Calculated properties

DFT (PBEsol) gives CrFe2Ni5 in I4/mmm, tetragonal (remark: doubtful) a formation energy per atom of -0.02 eV atom⁻¹.

r2SCAN + SOC predicts that holes in FeSe2 in Pa-3 (remark: The undoped crystal's own electrons and holes change the coefficient by 10 μV/K or more up to 10¹⁸ per cm³ at 300 K, up to 10²⁰ at 600 K and up to 10²¹ at 900 K, and the second set's often at heavier doping and lower temperature too. Those values, of which some even have their sign reversed, hang on the gap, and on giving electrons and holes the same relaxation time. r2SCAN usually makes a gap too narrow. HSE06 gives these bands a gap of 1.55 eV; The holes are so heavy that they may hop rather than move in bands, which the calculation assumes) has a S (900 K, doping 1e+18 cm⁻³) of -204 μV K⁻¹, a S (900 K, doping 1e+19 cm⁻³) of -206 μV K⁻¹, a S (900 K, doping 1e+20 cm⁻³) of -93 μV K⁻¹ and a S (900 K, doping 1e+21 cm⁻³) of 332 μV K⁻¹.